First-principles data

Calculations on CaLa$_{3}$Cd$_{4}$Si$_{4}$ (calcium lanthanum cadmium silicide) (C2/m) with r²SCAN (remark: doubtful: the cell and its end members may not have kept one structure) yield an excess enthalpy over a mechanical mixture of P63/mmc LaCdSi and P63/mmc CaCdSi of 11.41 meV per atom.